First-principles data

* Pb3ZrNb2O9 in Cmmm, No. 65: PBEsol cell volume (30 atoms) 405.3 Å³, volume per atom 13.51 Å³
* ScNiGa2 in Cmcm, No. 63: PET-OMat-S (machine-learned potential) unit cell volume 251.7 Å³, number of atoms in the cell 16
* ZrTa2C2 in Immm, No. 71: r2SCAN volume of the conventional unit cell (10 atoms) 139.5 Å³
* NiFeHfTi2Mo18S41 in P1, No. 1: r2SCAN cell volume (Z = 1) 1186 Å³
* RhPt3Bi4 in P2/m, No. 10: r2SCAN unit cell volume (Z = 1) 180.2 Å³, volume per atom 22.52 Å³
* BaCaBiH in P-6m2: SevenNet-0 (machine-learned potential) conventional cell volume 123.1 Å³, number of atoms in the cell 4
* Sr2SbI in R-3m, No. 166: r2SCAN+rVV10 cell volume (hexagonal axes) 471.5 Å³, number of formula units Z 3
* SiS2 in P21/c: rVV10 unit-cell volume (12 atoms) 277.4 Å³, volume per atom 23.12 Å³
* BGGSe in P1, No. 1: r2SCAN+rVV10 cell volume V (Z = 1) 265.4 Å³
* rock-salt silver(I) fluoride in Fm-3m, No. 225: PET-OMat-S (machine-learned potential) unit cell volume 126.5 Å³, number of formula units Z 4, volume per atom 15.81 Å³
* Nb4C3 in R-3m, No. 166: PET-OMat-S (machine-learned potential) conventional cell volume (hexagonal axes) 266.4 Å³, number of formula units Z 3
* Ta3TiV2C6 in P3m1: optPBE-vdW cell volume V 125.5 Å³, number of formula units Z 1
* V2GeO in Cmmm: PBEsol unit cell volume 97.59 Å³, number of formula units Z 2
* MnCoZn2 in I4/mmm, No. 139: r2SCAN unit cell volume 101.9 Å³, number of formula units Z 2, volume per atom 12.74 Å³
* Cs5C8 in R-3m: r2SCAN+rVV10 unit cell volume (hexagonal axes) 1581 Å³, number of formula units Z 3
* LuAlSi in I4_1md, No. 109: r2SCAN cell volume V 230.2 Å³, number of atoms in the cell 12
* cobalt metaborate in C2/c, No. 15: MS-B86bl (remark: not the ground state) conventional cell volume (28 atoms) 221.8 Å³
* zinc germanium nitride in P3m1, No. 156: r2SCAN+D3(BJ) cell volume V (4 atoms) 46.11 Å³
* ordered Hf0.5Ti0.5N in R-3m, No. 166: r2SCAN unit cell volume (hexagonal axes) 127.4 Å³, number of atoms in the cell 12
* Mg2HgSe2Te in Cmc21: LDA volume of the unit cell (Z = 4) 690.9 Å³
* ScCoNi2 in P6_3/mmc, No. 194: r2SCAN cell volume V (Z = 6) 301.9 Å³
* CrOI in Pmmn: PBE cell volume 134.2 Å³, number of atoms in the cell 6
* Fe3Rh3AsP2 in Pm: MACE-MPA-0 (machine-learned potential) unit cell volume 117.5 Å³, number of atoms in the cell 9
* CaAl2Si2-type BaCd2As2: r2SCAN+rVV10 unit cell volume (Z = 1) 136.1 Å³, volume per atom 27.22 Å³
* In3GaN3Sb in Amm2, No. 38: MACE-MPA-0 (machine-learned potential) cell volume V 303.1 Å³, number of formula units Z 2
* Zr2CSi in Pmc2_1, No. 26: r2SCAN cell volume 117.3 Å³, number of formula units Z 2
* Nb4CN2 in I-4m2: rev-vdW-DF2 cell volume V (Z = 2) 172.1 Å³
* Rb4KF5 in I4/mmm, No. 139: SevenNet-l3i5+D3(BJ) (machine-learned potential) unit cell volume 441.0 Å³, number of formula units Z 2
* Cs2LuIO6 in Fm-3m: r2SCAN+rVV10 unit cell volume (40 atoms) 594.0 Å³
* Rb2BiH in Pnma, No. 62: r2SCAN cell volume (Z = 4) 622.6 Å³
* NaLiMnSe3 in P2_1/m, No. 11: r2SCAN unit cell volume 249.4 Å³, number of atoms in the cell 12
* NpNi2Ge2 in I4/mmm, No. 139: PBEsol (remark: not the ground state) unit cell volume (10 atoms) 155.5 Å³